Calculated properties

crystal & symmetry & functional & result \\
\hline
ZrAuZn & P-6m2 & r2SCAN meta-GGA & unsigned quadrupole coupling constant (QCC) of Zn 23.4 MHz; highest-frequency Zn NQR line 7.02 MHz \\
Pd2NdGe2 & I4/mmm & r2SCAN meta-GGA & unsigned quadrupole coupling constant (QCC) of Ge 27.9 MHz; highest-frequency Ge NQR line 4.65 MHz \\
K2HfAs2O8 & P-3 & r2SCAN meta-GGA & unsigned quadrupole coupling constant (QCC) of Hf 144 MHz; highest-frequency Hf NQR line 30.8 MHz; arsenic electric field gradient (V_zz) -6.30 ×10²¹ V/m²; asymmetry parameter η of the As EFG tensor 0.00; unsigned quadrupole coupling constant (QCC) of As 47.4 MHz; highest-frequency As NQR line 23.7 MHz \\
Sn3La3Ca2 & P63/mcm & r2SCAN meta-GGA & unsigned quadrupole coupling constant (QCC) of La 37.9 MHz; highest-frequency La NQR line 7.62 MHz; tin electric field gradient (V_zz) 9.12 ×10²¹ V/m²; asymmetry parameter η of the Sn EFG tensor 0.59 \\
MnZr2Ge2 & P4/mbm & r2SCAN meta-GGA & unsigned quadrupole coupling constant (QCC) of Mn 8.99 MHz; highest-frequency Mn NQR line 2.70 MHz; germanium electric field gradient (V_zz) -7.45 ×10²¹ V/m²; asymmetry parameter η of the Ge EFG tensor 0.94; unsigned quadrupole coupling constant (QCC) of Ge 35.3 MHz; highest-frequency Ge NQR line 5.44 MHz \\
AuLaSrTe2S & Cmcm & r2SCAN+rVV10 & unsigned quadrupole coupling constant (QCC) of La 22.5 MHz; highest-frequency La NQR line 4.80 MHz; tellurium electric field gradient (V_zz) 29.4 ×10²¹ V/m²; asymmetry parameter η of the Te EFG tensor 0.14; sulfur electric field gradient (V_zz) 8.17 ×10²¹ V/m²; asymmetry parameter η of the S EFG tensor 0.84 \\
Rb2O2 & Cmce & r2SCAN meta-GGA & unsigned quadrupole coupling constant (QCC) of O 18.4 MHz; highest-frequency O NQR line 5.51 MHz \\
GaRu2MgSc4 & R-3m & r2SCAN meta-GGA & unsigned quadrupole coupling constant (QCC) of Ru 15.6 MHz; highest-frequency Ru NQR line 4.69 MHz; gallium electric field gradient (V_zz) 0.23 ×10²¹ V/m²; asymmetry parameter η of the Ga EFG tensor 0.00; unsigned quadrupole coupling constant (QCC) of Ga 0.972 MHz; highest-frequency Ga NQR line 0.486 MHz \\